{"compound": "Ba4BiI5(100) surface", "space_group": "Immm", "system": "slab thickness = 10.3 Å", "method": "DFT-HSE06", "surface EA [eV]": 2.12}
{"compound": "Cu2AlBS4(110) surface", "space_group": "I-4", "system": "top layer S, then CuAl, from the bulk band edges", "method": "DFT-r2SCAN", "surface EA [eV]": 3.40}
{"compound": "BaY2PtO5(001) surface", "space_group": "P4/mbm", "system": "top layer half a layer of O, then BaPt, from the bulk band edges", "method": "DFT-HSE06", "surface EA [eV]": 1.23}
{"compound": "ordered Ga0.6Al0.4P0.8Sb0.2(100) surface", "space_group": "Imm2", "system": "slab thickness = 7.9 Å", "method": "DFT-HSE06", "surface EA [eV]": 3.97}
{"compound": "Ca11Si4O18S(101) surface", "space_group": "I4/mmm", "system": "top layer CaS, then Ca, from the bulk band edges", "method": "DFT-r2SCAN", "surface EA [eV]": 0.56}
{"compound": "BaCo2(AsO4)2(01-12) surface", "space_group": "R-3", "system": "top layer O, then Co, from the bulk band edges", "method": "r²SCAN+U", "surface EA [eV]": 3.32}
{"compound": "Na2CuAs(110) surface", "space_group": "Cmcm", "system": "top layer Na, then As, from the bulk band edges", "method": "DFT-HSE06", "surface EA [eV]": 1.89}
{"compound": "Ca3CuIrO6(11-1) surface", "space_group": "C2/c", "system": "top layer Ca, then CaO2, from the bulk band edges", "method": "DFT-HSE06", "surface EA [eV]": 2.12}
{"compound": "LaY3O6(001) surface", "space_group": "C2", "system": "top layer LaO2, then YO, from the bulk band edges", "method": "DFT-r2SCAN", "surface EA [eV]": 0.75}
{"compound": "SrBiS2F(001) surface", "space_group": "P4/nmm", "system": "top layer S, then Bi, from the bulk band edges", "method": "r²SCAN+rVV10", "surface EA [eV]": 4.33}
{"compound": "KSn2Cl5(101) surface", "space_group": "I4/mcm", "system": "top layer half a layer of Cl, then Cl and Sn, from the bulk band edges", "method": "DFT-HSE06", "surface EA [eV]": 3.17}
{"compound": "UPO4Cl", "space_group": "Cmcm", "system": "(001) surface, 7.0 Å film", "method": "MS-PBEl", "surface EA [eV]": 4.30}
{"compound": "Bi2P4O13(110) surface", "space_group": "C2/c", "system": "top layer 2 O, then Bi2O4, from the bulk band edges", "method": "DFT-HSE06", "surface EA [eV]": 2.46}
{"compound": "Ba(BF4)2(100) surface", "space_group": "C2/m", "system": "top layer F, then B, from the bulk band edges", "method": "DFT-HSE06", "surface EA [eV]": 1.84}
{"compound": "12R-Cs2NaCrF6(0001) surface", "system": "top layer half a layer of Na, then Cs, from the bulk band edges", "method": "DFT-HSE06", "surface EA [eV]": -0.11}
{"compound": "C24H28B2CaN16O2", "space_group": "P-1", "system": "(10-1) surface, ending in H over H and HN, from the bulk band edges", "method": "r²SCAN+rVV10", "surface EA [eV]": 1.36}
{"compound": "Zr2Ni2GaBi(112) surface", "space_group": "I-42d", "system": "top layer GaBi, then 2 Ni, from the bulk band edges", "method": "DFT-HSE06", "surface EA [eV]": 4.48}
{"compound": "α-Bi2Mo3O12(001) surface", "system": "top layer O, then Bi (out of BiO), O (out of BiO), O, MoO2 and O, from the bulk band edges", "method": "DFT-r2SCAN", "surface EA [eV]": 4.21}
{"compound": "AgMg2InSe4(001) surface", "space_group": "Cm", "system": "top layer Se, then Mg, from the bulk band edges", "method": "DFT-HSE06", "surface EA [eV]": 5.54}
{"compound": "C2H3KS3", "space_group": "P21/c", "system": "(001) surface, ending in H over S, from the bulk band edges", "method": "DFT-HSE06", "surface EA [eV]": 2.50}
{"compound": "SrCa2O3(10-11) surface", "space_group": "P-3m1", "system": "top layer half a layer of Sr, then O, from the bulk band edges", "method": "DFT-r2SCAN", "surface EA [eV]": -0.39}
{"compound": "YScIn2N4(110) surface", "space_group": "P4mm", "system": "slab thickness = 11.7 Å", "method": "HSE12s", "surface EA [eV]": 2.54}
{"compound": "Cs2RbCo(CN)6(010) surface", "space_group": "P2_1/c", "system": "top layer N (out of CN2), then CN (out of CN2), C, Cs, N, C, RbCo, C, N, Cs, C, CN2, CN2 and C, from the bulk band edges", "method": "DFT-HSE06", "surface EA [eV]": 1.81}
{"compound": "Ca2SiF8(010) surface", "space_group": "C2/m", "system": "top layer 2 F, then Ca2SiF4, from the bulk band edges", "method": "DFT-r2SCAN", "surface EA [eV]": 0.57}
{"compound": "Zn3Sb4O6F6(100) surface", "space_group": "I-43m", "system": "top layer half a layer of O2F2, then 2 Sb, from the bulk band edges", "method": "DFT-r2SCAN", "surface EA [eV]": 3.70}
{"compound": "Ba3Fe2O6(103) surface", "space_group": "I4/mmm", "system": "top layer Ba, then O, from the bulk band edges", "method": "DFT-HSE06", "surface EA [eV]": 0.90}
{"compound": "BiVO4(010) surface", "space_group": "Pbcn", "system": "slab thickness = 11.9 Å", "method": "DFT-r2SCAN", "surface EA [eV]": 4.83}
{"compound": "Bi6TeO12(11-20) surface", "space_group": "R-3", "system": "top layer Bi, then O and O, from the bulk band edges", "method": "DFT-r2SCAN", "surface EA [eV]": 2.25}
{"compound": "MnSn4Te5(110) surface", "space_group": "I4", "system": "top layer Sn, then Te, from the bulk band edges", "method": "DFT-HSE06", "surface EA [eV]": 3.84}
{"compound": "CaPtF6(11-20) surface", "space_group": "P-31c", "system": "top layer F, then 2 F, from the bulk band edges", "method": "DFT-HSE06", "surface EA [eV]": 4.51}
{"compound": "Bi2O2Se", "space_group": "C2/c", "system": "(001) surface, 5.7 Å film", "method": "DFT-HSE06", "surface EA [eV]": 3.72}
{"compound": "Ba2TeSe", "space_group": "R-3m", "system": "(10-11) surface, ending in half a plane of Te over Ba, from the bulk band edges", "method": "r²SCAN+rVV10", "surface EA [eV]": 3.11}